Within r²SCAN, Sc4Ga2O (I4/mmm) is found to have a K0 of 94 GPa.
monoclinic Br₈Co₃Tl₂ (C2/m) was studied in HSE, where its calculated band gap Eg equals 3.1 eV.
Co2Zr3B2N3 (I4/mmm) was studied in r²SCAN, where its density of states at the Fermi level equals 0.42 per eV per atom.
Within r2SCAN+rVV10, La2NiSb (Pnma) is found to have a lanthanum 5d density of states at the Fermi energy per eV per lanthanum atom of 0.36, a lanthanum 4f density of states at the Fermi energy per eV per lanthanum atom of 0.037, a nickel 3d density of states at the Fermi energy per eV per nickel atom of 0.14, an antimony 5s density of states at the Fermi energy per eV per antimony atom of 0.005 and an antimony 5p density of states at the Fermi energy per eV per antimony atom of 0.064.
tetragonal Fe₂TaZr (P4/mmm) was studied in r²SCAN, where its magnetization M equals 0.0 Bohr magnetons per atom.
trigonal Br₉Cr₂Cs₃Na (P-3m1) was studied in r2SCAN+U+rVV10, where its width of the fully spin-polarized energy window below the VBM equals 1.16 eV and its spin splitting between the conduction band edges equals 2.40 eV.
A lanthanum atom occupying a strontium lattice site (La_Sr) in tetragonal GaNbO₆Sr₂ (I4/m) was studied in r2SCAN with HSE06 band edges (remark: further charges may be stable), where its zero-phonon line for hole capture in charge state 0 equals 4.23 eV, its Franck–Condon shift for hole capture at charge 0 equals 0.87 eV, its mean energy of the phonons coupled to hole capture by a centre of charge 0 equals 79 meV, its lower bound on the Huang–Rhys factor S for hole capture in charge state 0 equals 11.0, its classical barrier ΔEb for non-radiative hole capture in the 0 charge state equals 3.26 eV and its PL band maximum ħω_max for radiative capture of a VBM hole in charge state 0 equals 3.36 eV.
Within r²SCAN, rhombohedral Rh₃Sc₂Zr₂ (R-3m) is found to have a K0 of 128 GPa.
Within r²SCAN, hexagonal Au₅C₃Ti₄ (P6₃/mmc) is found to have a magnetization M of 0.0 Bohr magnetons per atom.
Ge₁₃Sb₂₅Te₂₅Se₃₇ glass (at.%) was studied in r2SCAN+rVV10 (remark: a learned potential made the glass), where its ρ equals 5.16 g/cm^3.
Within r²SCAN, monoclinic As₂Ca₃F (C2/c) is found to have an electron density-of-states effective mass of 3.3 m₀, a NC (300 K) of 1.5e+20 cm⁻³, an energy separation between the two lowest conduction bands of 0.30 eV, a valence-band hole effective mass of 1.1 m₀, a density of states effective mass of holes of 1.5 m₀ and an effective density of states in the valence band at 300 K of 4.7e+19 cm⁻³.
a film of cubic YPd₃(100) on zircon-type HfSiO₄(110) was studied in r2SCAN+rVV10 with HSE06 band edges (remark: this method failed a lab check: a barrier's change between two metals on one substrate), where its electron injection barrier equals 2.00 eV and its hole injection barrier equals 5.29 eV.
Within r²SCAN, tetragonal Cu₂Sc₅Te (I4/mcm) is found to have a mean net atomic charge of Sc from Bader analysis of 1.32 e, a mean net atomic charge of Cu from Bader analysis of -2.21 e and a mean net atomic charge of Te from Bader analysis of -1.90 e.
tetragonal AgAsNa₂S₄ (I-4) was studied in r2SCAN+rVV10, where its electron density-of-states effective mass equals 1.1 m₀, its NC (300 K) equals 2.9e+19 cm⁻³, its energy separation between the two lowest conduction bands equals 1.96 eV, its valence-band hole effective mass equals 1.2 m₀, its density of states effective mass of holes equals 1.4 m₀ and its effective density of states in the valence band at 300 K equals 4.1e+19 cm⁻³.
Within r²SCAN, monoclinic ErNbO₆Sr₂ (P2₁/c) is found to have an E_form of -3.4 eV per atom.
Within HSE06+SOC, electrons in ThReB4 (Cmmm) is found to have a Seebeck coefficient at 300 K and a carrier concentration of 1e+18 cm⁻³ of -4 μV K⁻¹, a Seebeck coefficient at 300 K and a carrier concentration of 1e+19 cm⁻³ of -4 μV K⁻¹, a Seebeck coefficient at 300 K and a carrier concentration of 1e+20 cm⁻³ of -4 μV K⁻¹ and a Seebeck coefficient at 300 K and a carrier concentration of 1e+21 cm⁻³ of -4 μV K⁻¹.